DFT results

1. MoBeB (I4₁md): DFT-r2SCAN net magnetic moment μ 0.00 μ_B/atom